{"compound": "intermetallic Ca2Ag3Al5", "space_group": "P-4m2, tetragonal", "method": "r2SCAN", "N(E_F) [per eV per atom]": 0.42}
{"compound": "C14H10N2O4W", "space_group": "C2/c, monoclinic", "method": "r2SCAN+rVV10", "E_above_hull [meV per atom]": 323, "atomisation energy per atom [eV/atom]": 5.40, "theoretical density [g/cc]": 2.23, "spin-orbit-corrected formation energy per atom [eV/atom]": -0.217}
{"compound": "LuTiSi", "space_group": "P4/nmm", "method": "r2SCAN", "V/N [A^3/atom]": 19.4}
{"compound": "TiPd4Al3", "space_group": "R-3m", "method": "r2SCAN", "imaginary part of the interband dielectric function at 3 eV": 8.1, "imaginary part of the interband dielectric function at 5 eV": 8.4}
{"compound": "Sr3As4 (strontium arsenide)", "space_group": "Fdd2, orthorhombic", "system": "carbon at the arsenic position, 16b position, fractional coordinates 0.09, 0.5, 0.0", "method": "r2SCAN+rVV10 with HSE06 band edges", "emission FWHM at 300 K for hole capture in charge state -1 [eV]": 0.33}
{"compound": "stannite copper zinc silicon sulfide", "system": "silicon vacancy, optimal growth conditions for forming the defect", "method": "r2SCAN with HSE06 band edges", "formation energy in the +2 charge state with the Fermi level at the valence band maximum [eV]": 2.98, "formation energy in the +1 charge state with the Fermi level at the valence band maximum [eV]": 3.42, "formation energy in the -1 charge state with the Fermi level at the valence band maximum [eV]": 4.11, "formation energy in the -2 charge state with the Fermi level at the valence band maximum [eV]": 5.49, "formation energy in the -3 charge state with the Fermi level at the valence band maximum [eV]": 7.37, "formation energy in the -4 charge state with the Fermi level at the valence band maximum [eV]": 9.83}
{"compound": "NbIr3Ga2", "space_group": "P4/mmm", "system": "at 5 GPa", "method": "r2SCAN", "V/N [A^3/atom]": 14.2}
{"compound": "CoSn6Sb", "space_group": "C2/m", "method": "r2SCAN", "V/N [A^3/atom]": 27.9}
{"compound": "magnesium tetraphosphide (MgP4)", "space_group": "P2_1/c, monoclinic", "method": "r2SCAN", "F_vib including zero-point energy at 50 K [meV per atom]": 53, "F_vib including zero-point energy at 100 K [meV per atom]": 51, "F_vib including zero-point energy at 200 K [meV per atom]": 41, "F_vib including zero-point energy at 298 K [meV per atom]": 22, "F_vib including zero-point energy at 600 K [meV per atom]": -75, "F_vib including zero-point energy at 1000 K [meV per atom]": -260}
{"compound": "SrCdIn2Ge (strontium cadmium indium germanide)", "space_group": "I4mm, tetragonal", "method": "SevenNet-l3i5 (machine-learned potential)", "remark": "doubtful: it relaxed to a cell whose proportions differ from the given one's by over 8%", "lowest zone-center optical phonon frequency (negative if imaginary) [1/cm]": 28.75}
{"compound": "HfZrO4", "space_group": "Pc", "system": "Ga on Hf's site, an ordered alloy", "method": "HSE06", "remark": "the host may rearrange around Ga_Hf(+1); shallow levels aren't counted", "highest charge state in which the defect is stable [e]": 1}
{"compound": "K2FeP2O7(1 0 0) surface", "space_group": "P-42_1m, tetragonal", "system": "terminated by O over K, from the bulk band edges", "method": "HSE06", "surface ionization potential (IP) [eV]": 5.85}
{"compound": "Sr2SnS4(010)/SrV2O6(001)", "method": "r2SCAN+rVV10 with HSE06 band edges", "valence-band edge of the film above that of the substrate [eV]": 2.62, "conduction-band edge of the film above that of the substrate [eV]": 2.00}
{"compound": "Pd2Ag", "space_group": "C2/m", "method": "r2SCAN", "free-carrier plasma energy without interband screening [eV]": 4.80, "minimum unscreened plasma energy over polarizations [eV]": 4.24, "position of the lowest plasmon resonance [eV]": 7.35, "−ε_1/ε_2 at 633 nm": 0.37, "α_s (opaque sample) [%]": 35, "light transmittance τ_v of a 10 nm layer [%]": 26}
{"compound": "ordered W1.5Mo1.5Ni", "space_group": "P4mm, tetragonal", "method": "BLYP", "N(E) within ~0.4 eV of E_F [states/eV per atom]": 0.863}
{"compound": "ordered Hf1.5Ti0.5Sb", "space_group": "Immm, orthorhombic", "method": "r2SCAN", "5d-projected local density of states at the Fermi level per eV per hafnium atom": 0.49, "3d-projected local density of states at the Fermi level per eV per titanium atom": 0.42, "5s-projected local density of states at the Fermi level per eV per antimony atom": 0.007, "5p-projected local density of states at the Fermi level per eV per antimony atom": 0.063}
{"compound": "intermetallic La2Pd3PtGa2", "space_group": "P3m1, trigonal", "method": "r2SCAN", "Pt 5d orbital occupancy per atom": 8.9, "centre of gravity of the occupied Pt 5d states with respect to the Fermi energy [eV]": -3.57, "Ga 4s orbital occupancy per atom": 1.2, "centre of gravity of the occupied Ga 4s states with respect to the Fermi energy [eV]": -6.90, "Ga 4p orbital occupancy per atom": 2.1, "centre of gravity of the occupied Ga 4p states with respect to the Fermi energy [eV]": -3.01}
{"compound": "TiCuAl6", "space_group": "Cmmm", "method": "PET-OMAD-S (machine-learned potential)", "heat of formation [eV/atom]": -0.10}
{"compound": "Hf2ON2", "space_group": "P1", "system": "C on O's site, site 1a at 0.24 0.78 0.74", "method": "r2SCAN with HSE06 band edges", "remark": "further charges may be stable", "ZPL position for electron capture by a center of charge -1 [eV]": 1.93, "reorganization energy for electron capture by the q = -1 defect [eV]": 0.72, "mean phonon energy E_ph for capture of an electron by the -1 charge state [meV]": 54, "S (Huang–Rhys, lower bound) for e⁻ capture at q = -1": 13.2, "classical electron capture barrier ΔE_b (initial charge -1) [eV]": 0.51, "emission peak energy for radiative electron capture in charge state -1 [eV]": 1.21}
{"compound": "CuZnF4 (copper zinc fluoride)", "space_group": "Cmmm, orthorhombic", "method": "r2SCAN+U", "E_above_hull [meV per atom]": 14, "theoretical density [g/cc]": 5.01}
{"compound": "V(CN2)F", "space_group": "Cmcm, orthorhombic", "method": "r2SCAN+rVV10", "heat of formation [eV/atom]": -1.03}
{"compound": "sulvanite-type copper tantalum selenide", "method": "r2SCAN+rVV10", "heat of formation [eV/atom]": -0.57}
{"compound": "Nb6NiGa", "space_group": "Pm-3", "method": "r2SCAN", "heat of formation [eV/atom]": -0.14}
{"compound": "YGeRuO6", "space_group": "P-31c, trigonal", "method": "HSE06", "computed E_gap [eV]": 2.50}
{"compound": "Ti4Ga3Al", "space_group": "Pmm2", "system": "on the lattice of Zr4Ga3Al", "method": "r2SCAN", "computed E_gap [eV]": 0.00}
{"compound": "lithium samarium molybdate (LiSmMo2O8)", "space_group": "P2/c, monoclinic", "method": "r2SCAN", "modulus of rigidity [GPa]": 36, "E-modulus [GPa]": 96}
{"compound": "intermetallic WRh3", "space_group": "I4/mmm, tetragonal", "system": "external pressure of 5 GPa", "method": "r2SCAN", "lowest zone-center optical phonon frequency (negative if imaginary) [1/cm]": 123.9}
{"compound": "BaCdPF", "space_group": "P4/nmm, tetragonal", "method": "r2SCAN", "nearest-neighbour Ba–F distance [angstrom]": 2.64, "nearest-neighbour Cd–P distance [angstrom]": 2.70}
{"compound": "SrLaNS", "space_group": "R3m, rhombohedral", "method": "MGGAC", "hole effective mass (harmonic mean over directions) [m_e]": 1.506}
{"compound": "LiNiInF6 (lithium nickel indium fluoride)", "space_group": "P4_2nm, tetragonal", "method": "r2SCAN+U", "E_above_hull [meV per atom]": 8, "theoretical density [g/cc]": 4.62}
{"compound": "SrB2S4", "space_group": "P2_1/c, monoclinic", "method": "r2SCAN", "constant-volume specific heat capacity at 298 K [kJ/(kg K)]": 0.565}
{"compound": "ordered SrSe0.25Te0.75", "space_group": "Cmmm, orthorhombic", "method": "mBEEF", "V/N [A^3/atom]": 36.7}